DFT results

At the r2SCAN meta-GGA level, NpSc2Na2S6 (space group C2/m) shows a mean electron effective mass of 3.50 m_e.

According to r2SCAN meta-GGA, RbSbTe2 (space group R3m) has a mean electron effective mass of 0.16 m_e.

According to r²SCAN+rVV10, HoTbCl6 (space group C2) has a mean electron effective mass of 1.30 m_e.

According to r²SCAN+rVV10, RbVS3 (space group Cmc21) has a mean electron effective mass of 2.70 m_e.

According to r²SCAN+rVV10, Y2H2Br3Cl (space group P3m1) has a mean electron effective mass of 1.60 m_e.

At the HSE06 hybrid DFT level, Tl2PdO2 (space group Cmc21) (remark: doubtful: it relaxed to a cell whose proportions differ from the given one's by over 8%) shows a mean electron effective mass of 0.33 m_e.

At the r2SCAN meta-GGA level, SnCs2Br4I2 (space group I4/mmm) shows a mean electron effective mass of 0.36 m_e.

At the r2SCAN meta-GGA level, Ga6AlPSb6 (space group Imm2) (-2% biaxial strain in the (001) plane) (remark: doubtful) shows a mean electron effective mass of 0.15 m_e.

According to HLE17, CaSr5O6 (space group C2/m) (remark: doubtful) has a mean electron effective mass of 0.60 m_e.

At the DFT (PBEsol) level, Al2BaS4 (space group I422) (remark: doubtful) shows a mean electron effective mass of 0.62 m_e.

According to r²SCAN+U, W3VK2O12 (space group C2/m) has a mean electron effective mass of 1.70 m_e.

At the vdW-DF-cx level, CaBa2B6O12 (space group R-3) shows a mean electron effective mass of 0.56 m_e.

At the PBEsol+D3(BJ) level, Bi2CdS4 (space group R-3m) (+1.5% strain applied along the [1-100] axis) shows a mean electron effective mass of 0.22 m_e.

According to r2SCAN meta-GGA, ordered Mg0.5Cd0.5S0.75Se0.25 (space group R3m) has a mean electron effective mass of 0.20 m_e.

According to r²SCAN+rVV10, Ba4SeCl6 (space group Imm2) has a mean electron effective mass of 1.00 m_e.

At the r²SCAN+rVV10 level, C4H5NO3 (space group P212121) shows a mean electron effective mass of 27.00 m_e.